Simulation summary

orthorhombic FeS (space group No. 67)
functional: r²SCAN+rVV10
layer-to-layer distance in the crystal: 5.02 Å
minimum interlayer atom–atom distance: 3.65 Å